First-principles data

K2PdBr6 in Fm-3m; DFT (r2SCAN); volume of the unit cell: 1103 Å³; number of formula units Z: 4
ordered Ga<sub>0.2</sub>Al<sub>0.8</sub>P<sub>0.2</sub>As<sub>0.8</sub> in Imm2, No. 44; hybrid DFT (HSE06); cell volume V: 448.4 Å³; number of atoms in the cell: 20
L12 Ni<sub>3</sub>Mn in Pm-3m, No. 221; SevenNet-0 (machine-learned potential); cell volume V: 45.07 Å³; number of atoms in the cell: 4
Sn<sub>2</sub>CuY<sub>2</sub>Li in P3m1, No. 156; DFT (r2SCAN); unit cell volume (6 atoms): 133.6 Å³
CoO (cobalt monoxide) in P4<sub>2</sub>/mmc, No. 131; DFT (r2SCAN) (remark: doubtful: it relaxed to a cell whose proportions differ from the given one's by over 8%); cell volume: 39.38 Å³; number of atoms in the cell: 4; volume per atom: 9.844 Å³
P (phosphorus) in P4<sub>2</sub>/mnm, No. 136; rev-vdW-DF2; volume of the unit cell (4 atoms): 72.27 Å³
LuCoPO in P4/nmm; DFT (r2SCAN); volume of the unit cell: 110.2 Å³; number of formula units Z: 2
Zn<sub>4</sub>CdLi<sub>3</sub>Pd<sub>4</sub>Ba<sub>4</sub> in R3m, No. 160; PET-OMat-S (machine-learned potential); unit cell volume (hexagonal axes, 48 atoms): 1238 Å³
MoNbAlO<sub>7</sub> in P2<sub>1</sub>3, No. 198; HSE06+D3; unit-cell volume (Z = 4): 668.4 Å³
Ag<sub>4</sub>B<sub>3</sub>C in P-6m2, No. 187; DFT (r2SCAN); unit cell volume: 104.9 Å³; number of formula units Z: 1
Zn<sub>3</sub>TaZr<sub>4</sub> in P4/mmm, No. 123; DFT (r2SCAN); conventional cell volume (Z = 1): 152.2 Å³
Te<sub>4</sub>AsP<sub>3</sub>Se<sub>2</sub> in Cm, No. 8; vdW-DF-cx; unit cell volume: 504.5 Å³; number of atoms in the cell: 20; volume per atom: 25.23 Å³
VGa<sub>24</sub>In<sub>7</sub>N<sub>32</sub> in P-43m, No. 215; r²SCANh; unit cell volume (64 atoms): 778.2 Å³
NbS2Cl2 in C2/m; r²SCAN+rVV10; cell volume V: 433.0 Å³; number of formula units Z: 4; volume per atom: 21.65 Å³
InAgNF in R3m, No. 160; PBE+D3(BJ); unit cell volume (hexagonal axes): 176.8 Å³; number of atoms in the cell: 12
Na2YScS4 in P2/m; optPBE-vdW; volume of the unit cell: 173.0 Å³; number of atoms in the cell: 8